Calculated properties

| crystal | symmetry | system | experiment | method | result |
|---|---|---|---|---|---|
| MoFePtNi | #119 | - | - | PBEsol+DMFT | Sommerfeld constant 53.28 mJ/(mol K²) |
| CeSmN2 | R-3m | - | - | r2SCAN | energy above the convex hull 0.0 meV/atom; electronic DOS g(EF) 0.52 per eV per atom; Sommerfeld parameter γ from the bare DOS at EF 4.88 mJ/(mol K²); ρ 8.17 g/cm3; M_tot (excl. Sm 4f) 0.00 μB per formula unit |
| RuRh₃ | #194 | (0001) face, 4.3 Å slab | - | PBEsol+DMFT | Sommerfeld constant 30.256 mJ/(mol K²) |
| AgCd₂AlSe₄ | #121 | - | - | r²SCAN+rVV10 | entropy of lattice vibrations at 50 K 64.0 J/(mol K); entropy of lattice vibrations at 100 K 140.0 J/(mol K); entropy of lattice vibrations at 200 K 251.2 J/(mol K); entropy of lattice vibrations at 298 K 324.0 J/(mol K); entropy of lattice vibrations at 600 K 459.2 J/(mol K); entropy of lattice vibrations at 1000 K 560.0 J/(mol K) |
| Co₃Ni | #166 | (112̄0) face, 4.9 Å slab | - | PBEsol+DMFT | Sommerfeld constant 97.04 mJ/(mol K²) |
| Hf₅Ir₃ | #193 | - | - | r2SCAN | energy above the convex hull 18 meV/atom; cohesive energy of the solid 7.50 eV/atom; electronic DOS g(EF) 0.87 per eV per atom; Sommerfeld parameter γ from the bare DOS at EF 16.48 mJ/(mol K²); ρ 16.24 g/cm3; ΔEf with SOC -0.867 eV/atom |
| WO₂ | #136 | - | WO2 (P21/c): standard entropy 51 J/(mol K) (298 K) | r²SCAN+U | entropy of lattice vibrations at 50 K 2.7 J/(mol K); entropy of lattice vibrations at 100 K 12.0 J/(mol K); entropy of lattice vibrations at 200 K 34.2 J/(mol K); entropy of lattice vibrations at 298 K 54.0 J/(mol K); entropy of lattice vibrations at 600 K 98.7 J/(mol K); entropy of lattice vibrations at 1000 K 135.0 J/(mol K) |
| Zn₂HfO₄ | #12 | - | - | r2SCAN | entropy of lattice vibrations at 50 K 13.3 J/(mol K); entropy of lattice vibrations at 100 K 43.4 J/(mol K); entropy of lattice vibrations at 200 K 103.6 J/(mol K); entropy of lattice vibrations at 298 K 153.3 J/(mol K); entropy of lattice vibrations at 600 K 260.4 J/(mol K); entropy of lattice vibrations at 1000 K 345.8 J/(mol K) |
| MoCo₇ | #187 | - | - | PBEsol+DMFT | Sommerfeld constant 67.088 mJ/(mol K²) |
| La₃Ni₂Si₃ | #63 | - | - | r²SCAN, harmonic | r2SCAN ratio of the top to the bottom of the first phonon gap (1 if gapless) 1.14; r2SCAN ZPE 31.5 meV/atom; r2SCAN vibrational entropy at 298 K 277.6 J/(mol K); volumetric lattice heat capacity CV/V at 298 K from r2SCAN harmonic phonons 1.829 MJ/(m³·K) |
| MgZn₂Se₃ | #156 | - | - | PBEsol | lowest zone-centre optic mode frequency (negative when imaginary) 43.17 cm^-1; direction-averaged optical dielectric constant 6.456; mean coefficient of linear thermal expansion at T = 300 K 6.084 ppm/K; Grüneisen constant γ at 300 K 0.645; Cp(300 K) 141.00 J/(mol K); standard entropy at 298.15 K 213.00 J/(mol K) |
| ZrAl₃ | #166 | - | ZrAl3 (tetragonal, I4/mmm): linear thermal expansion coefficient 12.1 10⁻⁶/K | PBEsol | mean coefficient of linear thermal expansion at T = 300 K 11.18 ppm/K; Grüneisen constant γ at 300 K 1.647; Cp(300 K) 92.12 J/(mol K); standard entropy at 298.15 K 99.72 J/(mol K) |
| NbIrNi₄ | #216 | - | - | PBEsol+DMFT | Sommerfeld constant 28.386 mJ/(mol K²) |
| CoTe5 | Cmmm | - | - | PBEsol+DMFT | Sommerfeld constant 10.554 mJ/(mol K²) |
| La₂Pd₃CuP₄ | #115 | - | - | r2SCAN | energy above the convex hull 36 meV/atom; cohesive energy of the solid 4.76 eV/atom; electronic DOS g(EF) 0.27 per eV per atom; Sommerfeld parameter γ from the bare DOS at EF 6.3 mJ/(mol K²); ρ 7.33 g/cm3 |
| Na3Sr(O2)4 | Fmmm | - | - | r2SCAN | energy above the convex hull 46 meV/atom; cohesive energy of the solid 3.43 eV/atom; electronic DOS g(EF) 0.54 per eV per atom; Sommerfeld parameter γ from the bare DOS at EF 15.2 mJ/(mol K²); ρ 2.95 g/cm3 |
| Ta₂W₃Mo₄ | #164 | - | - | PBEsol+DMFT | Sommerfeld constant 8.235 mJ/(mol K²) |
| La₉AlSn₂ | #123 | - | - | r2SCAN | energy above the convex hull 13 meV/atom; cohesive energy of the solid 4.24 eV/atom; electronic DOS g(EF) 1.25 per eV per atom; Sommerfeld parameter γ from the bare DOS at EF 35.3 mJ/(mol K²); ρ 6.59 g/cm3; ΔEf with SOC -0.443 eV/atom |
| Ti2WGa2 | P4/mbm | - | - | PBEsol+DMFT | Sommerfeld constant 7.970 mJ/(mol K²) |
| LaAgO₂ | #194 | - | - | r²SCAN, quasi-harmonic to first order, at constant pressure, with the electrons' part, if any | r2SCAN isobaric heat capacity at 300 K 86.4 J/(mol K) |
| CoAgSn4 | P4/mmm | - | - | PBEsol+DMFT | Sommerfeld constant 8.802 mJ/(mol K²) |
| Pb₂SnSe₃ | #164 | - | - | PET-OMAD-S (machine-learned potential) | lowest zone-centre optic mode frequency (negative when imaginary) 41.62 cm^-1; mean coefficient of linear thermal expansion at T = 300 K 22.95 ppm/K; in-plane (⊥ c) coefficient of linear thermal expansion at 300 K 25.76 ppm/K; αc at 300 K 17.32 ppm/K; Grüneisen constant γ at 300 K 2.208; Cp(300 K) 154.32 J/(mol K) |
| La12Co6In | Im-3 | - | - | r2SCAN | energy above the convex hull 54 meV/atom; cohesive energy of the solid 4.18 eV/atom; electronic DOS g(EF) 0.83 per eV per atom; Sommerfeld parameter γ from the bare DOS at EF 37.0 mJ/(mol K²); ρ 6.69 g/cm3 |
| ordered In₀.₂₅Al₀.₇₅As | #215 | - | - | r2SCAN | 300 K volume 24.29 Å3/atom; theoretical density at a temperature of 300 K 4.23 g/cm3; static bulk modulus 71 GPa; bulk modulus (0 K) 70 GPa; bulk modulus (300 K) 69 GPa; heat capacity at constant pressure (T = 300 K) 45.0 J/(mol K) |